Calculated properties

1. As2 La1 Pt8 (C2/m, No. 12): r2SCAN meta-GGA ω_log (r2SCAN) 8.8 meV, λ_L (clean limit, r2SCAN) 68 nm, coherence length ξ of the defect-free superconductor calculated with the r2SCAN functional 3681 nm, λ⟨ω²⟩ (r2SCAN) 53 meV²